Simulation summary

At the DFT-HSE06 level, BaLaON (Pca21, No. 29) shows an electronic permittivity of 4.53, a refractive index of 2.13, a birefringence of 0.083, a reflectance below the gap of 0.130 and an electronic polarisability of 12.1 Å³ per formula unit. At the DFT-r2SCAN level, potassium yttrium pentafluoride (K2YF5) (Pnma, No. 62) shows an electronic permittivity of 2.11, an ionic permittivity of 4.28, a refractive index of 1.45, a birefringence of 0.012, a reflectance below the gap of 0.034 and an electronic polarisability of 8.20 Å³ per formula unit. According to DFT-HSE06, Sr4CrTaO8 (Cmmm) has an electronic permittivity of 3.95, a refractive index of 1.99, a birefringence of 0.013, a reflectance below the gap of 0.109 and an electronic polarisability of 23.0 Å³ per formula unit. At the r2SCANh level, BaTaNbO6 (P2/m, No. 10) shows an electronic permittivity of 4.48, a lowest optical vibration at Γ of -61 cm⁻¹ and a highest vibration at Γ, with the longitudinal shift of 861 cm⁻¹. At the DFT-r2SCAN level, YCuZnP2 (P3m1) shows an electronic permittivity of 15.6, an ionic permittivity of 9.37, a refractive index of 3.95, a birefringence of 0.163, a reflectance below the gap of 0.355 and an electronic polarisability of 17.5 Å³ per formula unit. At the DFT-HSE06 level, scheelite-type lithium scandium tetrafluoride shows an electronic permittivity of 2.32, a refractive index of 1.52, a birefringence of 0.024, a reflectance below the gap of 0.043 and an electronic polarisability of 4.52 Å³ per formula unit. At the r2SCAN and r2SCAN+rVV10 level, In2AlAsSe3 (Cm, No. 8) shows an electronic permittivity of 7.31, an ionic permittivity of 3.59, a refractive index of 2.70, a birefringence of 0.077, a reflectance below the gap of 0.212 and an electronic polarisability of 30.8 Å³ per formula unit. According to r2SCAN and r2SCAN+rVV10, Ag6TaNbS8 (P-4m2, No. 115) has an electronic permittivity of 4.69, an ionic permittivity of 0.36, a refractive index of 2.17, a birefringence of 0.000, a reflectance below the gap of 0.136 and an electronic polarisability of 56.9 Å³ per formula unit. According to DFT-HSE06, Ba2LaZn2TaO8 (P4/mmm, No. 123) has an electronic permittivity of 4.33, a refractive index of 2.08, a birefringence of 0.000, a reflectance below the gap of 0.123 and an electronic polarisability of 24.2 Å³ per formula unit. At the r2SCAN and r2SCAN+rVV10 level, Ba3Sr3As4P2 (P-62m, No. 189) shows an electronic permittivity of 7.47, an ionic permittivity of 5.03, a refractive index of 2.73, a birefringence of 0.627, a reflectance below the gap of 0.216 and an electronic polarisability of 63.2 Å³ per formula unit. At the r2SCAN+U and HSE06 level, LiNiAsO4 (Pnma, No. 62) shows an electronic permittivity of 3.28, an ionic permittivity of 4.50, a refractive index of 1.81, a birefringence of 0.038, a reflectance below the gap of 0.083 and an electronic polarisability of 7.62 Å³ per formula unit. According to DFT-r2SCAN, Ag3AuSe2 (R32, No. 155) has an electronic permittivity of 11.6, an ionic permittivity of 7.00, a refractive index of 3.41, a birefringence of 0.438, a reflectance below the gap of 0.299 and an electronic polarisability of 24.9 Å³ per formula unit. At the DFT-r2SCAN level, BaMoO3(SeO3) (P21/c, No. 14) shows an electronic permittivity of 3.75, an ionic permittivity of 9.05, a refractive index of 1.94, a birefringence of 0.159, a reflectance below the gap of 0.102 and an electronic polarisability of 15.3 Å³ per formula unit. At the r2SCANh level, bismuth pyrotitanate (Bi2Ti2O7) (P31, No. 144) shows an electronic permittivity of 5.96, a lowest optical vibration at Γ of 24 cm⁻¹ and a highest vibration at Γ, with the longitudinal shift of 816 cm⁻¹. At the DFT-HSE06 level, Sr5V3O13 (P63/m, No. 176) shows an electronic permittivity of 3.13, a refractive index of 1.77, a birefringence of 0.022, a reflectance below the gap of 0.077 and an electronic polarisability of 32.3 Å³ per formula unit. According to PBE0, LuZnF5 (C2/c, No. 15) has an electronic permittivity of 1.83, a lowest optical vibration at Γ of 37 cm⁻¹ and a highest vibration at Γ, with the longitudinal shift of 585 cm⁻¹. According to DFT-r2SCAN, Ba2Cu2Cd2S5 (C2/m, No. 12) has an electronic permittivity of 6.20, an ionic permittivity of 8.36, a refractive index of 2.49, a birefringence of 0.184, a reflectance below the gap of 0.182 and an electronic polarisability of 38.5 Å³ per formula unit. According to DFT-r2SCAN, Ga7S10 (R32) has an electronic permittivity of 5.23, an ionic permittivity of 3.30, a refractive index of 2.29, a birefringence of 0.100, a reflectance below the gap of 0.153 and an electronic polarisability of 53.8 Å³ per formula unit. According to HSEsol, Sn2MoO6 (P42/mnm, No. 136) has an electronic permittivity of 4.71, a lowest optical vibration at Γ of 56 cm⁻¹ and a highest vibration at Γ, with the longitudinal shift of 790 cm⁻¹. According to DFT-r2SCAN, Ca4Al6O12S (I-43m) has an electronic permittivity of 2.67, an ionic permittivity of 4.43, a refractive index of 1.64, a birefringence of 0.000, a reflectance below the gap of 0.058 and an electronic polarisability of 31.4 Å³ per formula unit. At the DFT-r2SCAN level, AgZrO(PO4) (C2/c, No. 15) shows an electronic permittivity of 3.66, an ionic permittivity of 16.9, a refractive index of 1.91, a birefringence of 0.143, a reflectance below the gap of 0.098 and an electronic polarisability of 11.9 Å³ per formula unit. At the DFT-r2SCAN level, lithium hexafluoroarsenate (LiAsF6) (R-3, No. 148) shows an electronic permittivity of 1.99, an ionic permittivity of 3.07, a refractive index of 1.41, a birefringence of 0.000, a reflectance below the gap of 0.029 and an electronic polarisability of 5.47 Å³ per formula unit. According to DFT-HSE06, YAgOTe (P4/nmm, No. 129) has an electronic permittivity of 7.33, a refractive index of 2.71, a birefringence of 0.072, a reflectance below the gap of 0.212 and an electronic polarisability of 13.2 Å³ per formula unit. At the DFT-HSE06 level, monazite-type strontium selenate shows an electronic permittivity of 2.77, a refractive index of 1.66, a birefringence of 0.044, a reflectance below the gap of 0.062 and an electronic polarisability of 7.74 Å³ per formula unit.